Calculated properties

- Th3GeO8 (P4/nbm), start: r²SCAN, carriers: holes: G0W0 from r2SCAN, with spin-orbit coupling where it matters, at 300 K DOS mass of holes mdh from G0W0 quasiparticle bands 6.64 m_0